Crystal, Symmetry, Method, Result
Pd8Ge2S, C2/m, r2SCAN, resistivity times mean free path along worst axis 26.6 ×10⁻¹⁶ Ω m²
Ti4CoNiP2, Pm, r2SCAN, resistivity times mean free path along worst axis 27.8 ×10⁻¹⁶ Ω m²
tetragonal AuZnAl4, P4/mmm, r2SCAN, resistivity times mean free path along worst axis 22.7 ×10⁻¹⁶ Ω m²
orthorhombic Sr4NiZn3, Pmm2, r2SCAN, resistivity times mean free path along worst axis 40.5 ×10⁻¹⁶ Ω m²
tetragonal YAg6Ge2, P4/mmm, r2SCAN, resistivity times mean free path along worst axis 17.1 ×10⁻¹⁶ Ω m²
Ag2TeO4, C2/m, r2SCAN, resistivity times mean free path along worst axis 436 ×10⁻¹⁶ Ω m²
monoclinic La8GaAl2, C2/m, r2SCAN, resistivity times mean free path along worst axis 30.8 ×10⁻¹⁶ Ω m²
tetragonal BaCu2Ga2, I4/mmm, r2SCAN, resistivity times mean free path along worst axis 22.9 ×10⁻¹⁶ Ω m²
monoclinic CuBSe2, C2/m, r2SCAN, resistivity times mean free path along worst axis 134 ×10⁻¹⁶ Ω m²
tetragonal ScAuIn2, I4/mmm, r2SCAN, resistivity times mean free path along worst axis 30.4 ×10⁻¹⁶ Ω m²
monoclinic Ru2Rh4Pt3, C2/m, r2SCAN, resistivity times mean free path along worst axis 8.89 ×10⁻¹⁶ Ω m²
CaPd6Zn5, Cmmm, r2SCAN, resistivity times mean free path along worst axis 19.3 ×10⁻¹⁶ Ω m²
hexagonal LaScZn4, P6/mmm, r2SCAN, resistivity times mean free path along worst axis 19.0 ×10⁻¹⁶ Ω m²
tetragonal FeAl3Si2, I4cm, r2SCAN, resistivity times mean free path along worst axis 80.3 ×10⁻¹⁶ Ω m²
monoclinic TiCuZn11, C2/m, r2SCAN, resistivity times mean free path along worst axis 24.3 ×10⁻¹⁶ Ω m²
monoclinic Y2Co17C, C2/m, r2SCAN, resistivity times mean free path along worst axis 23.3 ×10⁻¹⁶ Ω m²; spin polarisation of current 63 %